{"compound": "GeSnO2", "space_group": "#99", "method": "DFT (LDA)", "unit cell volume [Å³]": 60.36, "number of atoms in the cell": 4}
{"compound": "samarium tantalate", "space_group": "#15", "method": "DFT-r2SCAN", "unit cell volume (24 atoms) [Å³]": 308.6, "volume per atom [Å³]": 12.86}
{"compound": "KAuS2", "space_group": "P4/mbm", "method": "r2SCAN+rVV10", "unit cell volume [Å³]": 191.9, "number of formula units Z": 2, "volume per atom [Å³]": 23.99}
{"compound": "RbIrCl6", "space_group": "R-3m", "method": "r2SCAN+rVV10", "unit cell volume (hexagonal axes) [Å³]": 623.8, "number of atoms in the cell": 24}